Computed values

Formula; Symmetry; Case; Method; Remark; Magnetic moment [μB per atom]
tetragonal Al4GeTe; P4/nmm, no. 129; -; r2SCAN+rVV10; -; 0.0
AuNiIn; F-43m; on the lattice of AuAgIn; HSE; doubtful: a missing or small moment may come from starting with too little spin, or none; 0.0
monoclinic InSn2Te2Br; P21/m, no. 11; -; r2SCAN+rVV10; -; 0.0
orthorhombic Pm6HgS4; Cmcm, no. 63; -; r2SCAN+rVV10; "4f moments left out; the magnetic order is undecided"; 0.1